Simulation summary

crystal  symmetry  functional  result
CaFe2Si2B  #123  r2SCAN meta-GGA  resistivity × MFP, worst axis 78.6 ×10⁻¹⁶ Ω m²
La4CoPdI2  P2/m  r2SCAN+rVV10  volume 31.3 A^3/atom
FrIn3I8  #164  r2SCAN+rVV10  average partial charge on francium by Bader partitioning 0.86 e; average partial charge on indium by Bader partitioning 1.01 e; average partial charge on iodine by Bader partitioning -0.49 e
Pa-3 SrN2O6(100) on P4/nmm CaHI(001)  -  r2SCAN+rVV10 with HSE06 band edges  valence band offset of SrN2O6 with respect to CaHI -2.55 eV; conduction band offset of SrN2O6 with respect to CaHI -0.687 eV
BaLaCuSe2S  Cmcm  r2SCAN+rVV10  mean on-site force constant Φii of Ba 65 N/m; mean on-site force constant Φii of La 136 N/m; mean on-site force constant Φii of Cu 46 N/m; mean on-site force constant Φii of Se 90 N/m; mean on-site force constant Φii of S 98 N/m
Ga2In2AlN5  #166  DFT (PBEsol)  modulus of rigidity (Hill average) 117.3 GPa; E_Hill 296.8 GPa; elastic stiffness constant C11 390.9 GPa; elastic stiffness constant C12 141.6 GPa; elastic stiffness constant C13 93.83 GPa
Tl2PtU3O12  R-3m  r2SCAN meta-GGA  energy above the convex hull 65 meV atom⁻¹; cohesion energy 5.75 eV atom⁻¹; density ρ 7.74 g/cm³; formation enthalpy with spin-orbit coupling -2.429 eV atom⁻¹
YHf3N4  #194  r2SCAN meta-GGA  slope of ω(P) for the highest-energy phonon 3.6 cm-1/GPa; Grüneisen constant of the highest-frequency vibration 1.62; lowest mode Grüneisen constant from 50 cm-1 upwards 1.39; bulk modulus B 242 GPa
Cs2Au2Cd3  #12  r2SCAN meta-GGA  Au 5d PDOS at EF (states/eV/Au atom) 0.035; Cd 4d PDOS at EF (states/eV/Cd atom) 0.004
KAg2(SeO3)2  P-1  r2SCAN meta-GGA  effective mass of electrons 17.00 m₀
Na2PbHfCl8  #10  r2SCAN+rVV10  principal component of the electric field gradient at the sodium site 0.60 ×10²¹ V/m²; EFG asymmetry parameter η at the Na site 0.27; Na NQCC (absolute value) 1.51 MHz; maximum sodium nuclear quadrupole resonance (NQR) frequency 0.766 MHz; principal component of the electric field gradient at the lead site -38.9 ×10²¹ V/m²; EFG asymmetry parameter η at the Pb site 0.36
CaY2HfO6  #146  r2SCAN meta-GGA  n (E ⊥ c) 1.969; refractive index for light polarized along the c axis 1.916